DFT results

Calculations on cubic perovskite BaNbO3 (Pm-3m) with DFT (PBE) yield a volume of the conventional unit cell of 70.41 Å³, a number of formula units Z of 1 and a volume per atom of 14.08 Å³.

Calculations on LaCoGe (P4/nmm, no. 129) with DFT (PBEsol) yield a volume of the conventional unit cell of 119.0 Å³, a number of atoms in the cell of 6 and a volume per atom of 19.83 Å³.

Calculations on Sc8Fe2In3Ga3 (I4/mmm) with PET-OMat-S (machine-learned potential) yield a volume of the conventional unit cell of 620.0 Å³ and a number of atoms in the cell of 32.

With optB88-vdW, we obtain for Y3NiGa3Si2 (P-62m, no. 189) a volume of the conventional unit cell (9 atoms) of 170.1 Å³.

With hybrid DFT (HSE06), we obtain for VS (Cm) (remark: doubtful: a missing or small moment may come from starting with too little spin, or none) a volume of the conventional unit cell (Z = 4) of 108.3 Å³.

Calculations on FeCo2Pt (Cm, no. 8) with EAM (force field) yield a volume of the conventional unit cell of 283.6 Å³ and a number of atoms in the cell of 24.

With DFT (PBE), we obtain for W2FeCoP2 (Pmc21, no. 26) a volume of the conventional unit cell (12 atoms) of 146.3 Å³.

Calculations on ordered Zr0.5Hf0.5S1.5Se0.5 (Cm, no. 8) with r2SCAN+D3(BJ) yield a volume of the conventional unit cell (24 atoms) of 557.3 Å³ and a volume per atom of 23.22 Å³.

Calculations on NaLiO8Cl2 (Amm2) with DFT (PBE) (remark: doubtful) yield a volume of the conventional unit cell of 329.1 Å³ and a number of formula units Z of 2.

Calculations on sulvanite-type Cu3TaTe4 with DFT (r2SCAN) yield a volume of the conventional unit cell of 211.9 Å³ and a number of formula units Z of 1.

Calculations on BeZn3Te3S (R3m, no. 160) with SCAN+rVV10 (remark: doubtful: the cell isn't fully relaxed) yield a volume of the conventional unit cell (hexagonal axes, 24 atoms) of 579.0 Å³ and a volume per atom of 24.12 Å³.

Calculations on Sn4STe3 (R-3m, no. 166) with DFT (PBEsol) yield a volume of the conventional unit cell (hexagonal axes) of 695.4 Å³, a number of formula units Z of 3 and a volume per atom of 28.97 Å³.

Calculations on HfPdCuSi2 (I-4m2) with PET-OMat-S (machine-learned potential) yield a volume of the conventional unit cell (Z = 2) of 150.1 Å³.

Calculations on ZrSiC2 (P63mc) with PET-OMat-S (machine-learned potential) yield a volume of the conventional unit cell (8 atoms) of 108.8 Å³ and a volume per atom of 13.60 Å³.

Calculations on CaMg2Ag2 (I4/mmm, no. 139) with PET-OMat-S (machine-learned potential) yield a volume of the conventional unit cell of 238.3 Å³ and a number of atoms in the cell of 10.

With MACE-MPA-0 (machine-learned potential), we obtain for TiTaC2 (P2/m, no. 10) a volume of the conventional unit cell (Z = 3) of 128.1 Å³.